Y₄Ga₂O (I4/mmm) by MACE-MPA-0 (machine-learned potential) -> unit-cell volume (Z = 2) 324.1 Å³